Calculated properties

cubic SrZrO3 (Pm-3m), electrons / r2SCAN+SOC / Seebeck coefficient at 300 K (doping 1e+18 per cm³) -520 μV/K / Seebeck coefficient at 300 K (doping 1e+19 per cm³) -325 μV/K / Seebeck coefficient at 300 K (doping 1e+20 per cm³) -154 μV/K / Seebeck coefficient at 300 K (doping 1e+21 per cm³) -48 μV/K
K₃Ce₃TiS₈ (R3̄m) / r2SCAN+rVV10 / states at the Fermi level per eV per atom of its element (Ce 5d) 0.043 / states at the Fermi level per eV per atom of its element (Ce 4f) 2.34 / states at the Fermi level per eV per atom of its element (Ti 3d) 0.61 / states at the Fermi level per eV per atom of its element (S 3p) 0.015
a-As–Sb–Te (45 at.% As, 13 at.% Sb and 42 at.% Te) / r2SCAN+D3 (remark: a learned potential made the glass) / formation energy 0.084 eV/atom
LuRhGe (Pnma) / DFT-r2SCAN / colour CIELAB (L*) 73 / colour CIELAB (a*) -3 / colour CIELAB (b*) 1 / colour CIELAB (C*) 3
Na₃Cr₂ZrTe₆ (C2/m) / r2SCAN+rVV10 / formation energy -0.8 eV per atom
LiMgSbO₄ (Imma) / DFT-r2SCAN / electrons per atom (filled shells, Sb 5s) 0.8 / band centre from the valence band top (filled shells, Sb 5s) -7.39 eV / electrons per atom (filled shells, Sb 5p) 1.1 / band centre from the valence band top (filled shells, Sb 5p) -4.11 eV / electrons per atom (filled shells, O 2p) 5.2 / band centre from the valence band top (filled shells, O 2p) -1.88 eV
Ba₂RhPt₃Ga₄ (P4̄m2) / DFT-r2SCAN / resistivity times mean free path along worst axis 39.9 ×10⁻¹⁶ Ω m²
Cd₄BeSe₅ (I4̄), Se on the Cd site (Se_Cd), in the growth that favours it most / r2SCAN+rVV10 with HSE06 band edges (remark: further charges may be stable) / formation energy with Fermi level at valence band top (charge +2) 0.77 eV / formation energy with Fermi level at valence band top (charge +1) 0.93 eV / formation energy with Fermi level at valence band top (charge 0) 1.39 eV / formation energy with Fermi level at valence band top (charge -1) 3.08 eV / formation energy with Fermi level at valence band top (charge -2) 4.61 eV
ZnAlON (Pca21) / DFT-r2SCAN / volume 11 Å³ per atom
AgNi(SO₄)₂ (P1̄) / DFT-r2SCAN / energy above hull 0.0 meV/atom / cohesive energy 4.23 eV/atom / density 4.12 g/cm³
C₁₀H₆N₂O₄S₂ (P2₁/c) / r2SCAN+rVV10 shifted to the HSE06 gap / calculated onset above band gap 0.00 eV / onset of direct absorption at 10 per μm 1.83 eV / efficiency of an ideal solar cell 0.5 μm thick by direct absorption 22.1 %
MgPd₃Zn₂ (P4/mmm) / DFT-r2SCAN / reflectance (450 nm) 51 % / reflectance (550 nm) 57 % / reflectance (633 nm) 63 % / reflectance (650 nm) 65 %